optPBE-vdW run on SnHgAg₂Se₂Te₂ in C2 finished: unit cell volume = 516.9 Å³, number of atoms in the cell = 16
MACE-MPA-0 (machine-learned potential) run on RuNi6Al in P4/mmm finished: conventional cell volume (Z = 1) = 92.30 Å³
BEEF-vdW run on α-Na₂B₄O₇ finished: unit-cell volume (52 atoms) = 610.0 Å³
r2SCAN run on Ti7Ni3 in P63mc finished: volume of the unit cell (20 atoms) = 303.4 Å³
r2SCAN run on RuY in Pm3̄m finished: unit cell volume = 39.00 Å³, number of atoms in the cell = 2
SevenNet-l3i5 (machine-learned potential) run on Cu₂GeS₂Te in Imm2 finished: volume of the conventional unit cell = 257.2 Å³, number of formula units Z = 2
PBE run on SnTiO₄ in P2₁/c finished: cell volume (12 atoms) = 129.1 Å³
PBEsol run on Hf5CN4 in R-3m finished: unit cell volume (hexagonal axes) = 345.3 Å³, number of atoms in the cell = 30, volume per atom = 11.51 Å³
PET-MAD-S 1.6 (machine-learned potential) run on TiHfZn₂Cu₄Se₈ in C2 finished: cell volume = 717.5 Å³, number of formula units Z = 2
r2SCAN run on GdRbO₂ in R3̄m finished: conventional cell volume (hexagonal axes, 12 atoms) = 212.5 Å³
r2SCAN+rVV10 run on PdCdCs₄Te₄ in Ibam finished: conventional cell volume (40 atoms) = 1756 Å³
r2SCAN run on Ti4FeZn in P4/mmm finished: cell volume (Z = 1) = 90.36 Å³
r2SCAN run on CoLaN in P4₂/mmc finished: unit cell volume = 99.78 Å³, number of formula units Z = 2, volume per atom = 16.63 Å³
r2SCAN+rVV10 run on Ni3BiS in Pmma finished: unit-cell volume = 146.7 Å³, number of atoms in the cell = 10
r2SCAN run on CoY in P6₃/mmc finished: cell volume = 183.3 Å³, number of formula units Z = 4
EAM (force field) run on L12 FePd3 in Pm-3m finished: unit cell volume (Z = 1) = 56.13 Å³